[r²SCAN] Ti4Mn3Co in Pmmm: DOS at the Fermi level = 0.79 per eV per atom
[r²SCAN] La3IrAu in Cmcm: DOS at the Fermi level = 0.87 per eV per atom
[r²SCAN] Nb10Si7 in P-31m: DOS at the Fermi level = 0.55 per eV per atom
[r²SCAN] La2RhGa2 in C2/m: DOS at the Fermi level = 0.73 per eV per atom
[r²SCAN] Nb2SnC in C2/m: DOS at the Fermi level = 0.48 per eV per atom
[r²SCAN] Mn2Fe7 in P-3m1: DOS at the Fermi level = 0.77 per eV per atom
[r2SCAN+rVV10] Ca3Y3MgTe8 in R-3m: DOS at the Fermi level = 0.23 per eV per atom
[r²SCAN] BaZr2As2O in P4/mmm: DOS at the Fermi level = 0.41 per eV per atom
[r²SCAN] Y3Pd5Ga6 in Pmmn: DOS at the Fermi level = 0.46 per eV per atom
[r²SCAN] Rb2K3TeO6 in C2/m: DOS at the Fermi level = 0.80 per eV per atom
[r²SCAN] BaGa4 in I4/mmm: DOS at the Fermi level = 0.25 per eV per atom
[r2SCAN+rVV10] LaSnSb2 in P4/nmm: DOS at the Fermi level = 0.54 per eV per atom
[r²SCAN] La6Au3N2 in I4/mmm: DOS at the Fermi level = 1.06 per eV per atom
[r²SCAN] V4NiGa in Cmmm: DOS at the Fermi level = 0.62 per eV per atom
[r²SCAN] BaLaAuSi3 in Fmmm: DOS at the Fermi level = 0.53 per eV per atom
[r²SCAN] Pu4Sb2AsN2 in C2/m: DOS at the Fermi level = 0.63 per eV per atom
[r²SCAN] Hf3NbRu4 in Pmmm: DOS at the Fermi level = 0.47 per eV per atom
[r²SCAN] LaSc3Cu8 in P3m1: DOS at the Fermi level = 0.66 per eV per atom
[r²SCAN] HfRhSi in Pnma: DOS at the Fermi level = 0.64 per eV per atom
[r²SCAN] Ba2Ga2Al3 in C2/m: DOS at the Fermi level = 0.40 per eV per atom
[r²SCAN] ordered Hf0.5Ti2.5Zn2 in P4/mmm: DOS at the Fermi level = 0.57 per eV per atom
[r²SCAN] LaPt3In2 in Pnma: DOS at the Fermi level = 0.34 per eV per atom
[r2SCAN+rVV10] KYCuSe3 in P21/m: DOS at the Fermi level = 0.57 per eV per atom
[r²SCAN] HfIn in P2/m: DOS at the Fermi level = 0.72 per eV per atom
[r²SCAN] TiNiPtIn in F-43m: DOS at the Fermi level = 0.82 per eV per atom
[r²SCAN] Pt4Cu2In2B in I4/mmm: DOS at the Fermi level = 0.40 per eV per atom
[r2SCAN+rVV10] AuTe2Br in Cm: DOS at the Fermi level = 0.067 per eV per atom
[r²SCAN] Sc2Rh5Ga in Pbam: DOS at the Fermi level = 0.68 per eV per atom
[r2SCAN+U] Ag2FeF6 in C2/m: DOS at the Fermi level = 0.44 per eV per atom
[r²SCAN] SmPd2Ga2 in I4/mmm: DOS at the Fermi level = 0.67 per eV per atom
[r²SCAN] V4MoSn in P4/mmm: DOS at the Fermi level = 0.61 per eV per atom
[r²SCAN] Pd2CuP in Pnma: DOS at the Fermi level = 0.36 per eV per atom